Simulation summary

BrClRh2Te2 (space group #8) by r2SCAN+rVV10 => electron mass within layers 0.43 m_e, electron density of states mass 1.6 m_e, effective density of conduction states at 300 K 5e+19 per cm³, distance to the next conduction band 0.42 eV, hole mass 1.3 m_e, hole mass within layers 1.8 m_e